Calculated properties

Crystal; Space group; Method; Remark; Result
Al2MoO6; P2_1/c; r²SCAN+rVV10; -; "crystal density 4.22 g/cm3; decomposition energy (negative if stable) 17 meV/atom; cohesive energy (E_coh) 6.18 eV per atom"
Ge3Mg2S3Se2; R-3m; HSE06; -; "crystal density 4.287 g/cm3; average nearest-neighbor distance 2.689 Å; cell length a 3.854 Å; c-axis length 47.02 Å; ⟨dNN⟩ (Ge site, 6-fold coordination) 2.746 Å"
Mg5Se3Te2; R3m; r2SCAN; -; "crystal density 3.497 g/cm3; average nearest-neighbor distance 2.618 Å; cell length a 4.347 Å; c-axis length 53.41 Å; ⟨dNN⟩ (Mg site, 4-fold coordination) 2.668 Å"
Ba2RhIn; Amm2; r2SCAN; elastically unstable; crystal density 5.63 g/cm3
O13Rb4W4; Cmcm; r2SCAN; -; "crystal density 7.72 g/cm3; decomposition energy (negative if stable) 116 meV/atom; cohesive energy (E_coh) 5.65 eV per atom; density of states at the Fermi energy 0.12 per eV per atom"
AsIr2Rh2Si3; P2_1/c; r2SCAN; -; "crystal density 10.77 g/cm3; cohesive energy (E_coh) 5.98 eV per atom; density of states at the Fermi energy 0.19 per eV per atom"
Co3FePd2; P2/m; PBEsol; -; "crystal density 10.15 g/cm3; average nearest-neighbor distance 2.471 Å; cell length a 4.425 Å; unit-cell parameter b 2.621 Å; c-axis length 6.297 Å; conventional unit-cell parameter β 93.53 °"
a-Ta0.75La0.25O2.25; -; r²SCAN+rVV10; a learned potential made the glass; "mass per unit volume 7.588 g/cm3; modulus of elasticity 92.1 GPa; average cation coordination number 6.28; bond length (mean) 2.138 Å; formation energy relative to the pure elements -3.24 eV per atom"